DFT results

crystal & symmetry & method & conventional cell volume [Å³] & number of atoms in the cell \\
\hline
LaOsSbO$_{6}$ & P312 & r2SCAN & 126.4 & 9 \\